| compound | symmetry | theory | result |
|---|---|---|---|
| As2HfMg(001) surface | #141 | r2SCAN meta-GGA | specific surface energy 0.64 J/m^2 |
| ordered Na0.8Li0.2H | #71 | r2SCAN meta-GGA | first-step weight loss due to H2 release 3.88 % |
| P2SSc3 | #71 | r2SCAN meta-GGA | formation energy from the elements -1.90 eV per atom |
| Mg6SnZn5 | #71 | r2SCAN meta-GGA | ε2 at 3 eV excluding the intraband (Drude) term 7.8; ε2 at 5 eV excluding the intraband (Drude) term 1.7 |